We ran PET-OMAD-S (machine-learned potential) on hexagonal calcium nitride (space group P63/mmc) and found that its cell volume (Z = 2) is 185.7 Å³ and its volume per atom is 18.57 Å³.
We ran EAM (force field) on NiCu2 (space group Immm) and found that its cell volume is 70.02 Å³, its number of formula units Z is 2 and its volume per atom is 11.67 Å³.
We ran r2SCAN meta-GGA on tetragonal Ba2Si2TeO8 (space group P4bm) and found that its volume of the unit cell (26 atoms) is 420.4 Å³.
When tetragonal RuCo2GeSi2 (space group P4mm) is calculated with MACE-MPA-0 (machine-learned potential), the cell volume (Z = 1) is 70.26 Å³.